First-principles data

Task: estimate the r2SCAN+rVV10 result for AgMnP₂Se₆ (C2, No. 5).
Answer: field gradient Vzz (P) -0.36 ×10²¹ V/m² and field gradient's asymmetry (P) 0.39

Q: What does HSE06 hybrid DFT give for the (100) surface plane of RbMgBi (P4/nmm, No. 129) (7.4 Å film)?
A: The computed smallest direct gap is 0.806 eV.

Q: What does r2SCAN meta-GGA give for ZrTi2Te (Cmcm)?
A: The quadrupole coupling size (Ti) is 11.5 MHz, the highest NQR line (Ti) is 2.41 MHz, the field gradient Vzz (Te) is -2.98 ×10²¹ V/m² and the field gradient's asymmetry (Te) is 0.39.

Q: What does r2SCAN meta-GGA give for Zr₄Si₄As₂SeS (P4/nmm, No. 129)?
A: The bulk modulus is 113 GPa.